Calculated properties

Q: What does PBEsol give for MnFe$_{3}$Al$_{8}$ (P4$_{2}$/mnm) (remark: the magnetic order is undecided)?
A: The net moment is 0.00 μB per atom.

Task: estimate the r2SCAN result for LaYRhAl$_{4}$Si$_{2}$ (P4/nmm).
Answer: shear modulus 61 GPa and Young's modulus 150 GPa

Task: estimate the r2SCAN result for Ta$_{3}$GeN (Cmcm).
Answer: shear modulus 105 GPa, Young's modulus 276 GPa, Poisson ratio 0.32, density 14.7 g/cm³, hydrostatic bulk modulus 246 GPa and universal anisotropy index 0.42

Task: estimate the r2SCAN+rVV10 with HSE06 band edges result for TlInTe$_{2}$ (100) [I4/mcm] covered by Bi$_{2}$Te$_{3}$ (0001) [R-3m].
Answer: valence offset (film less substrate) 0.260 eV and conduction offset (film less substrate) -0.391 eV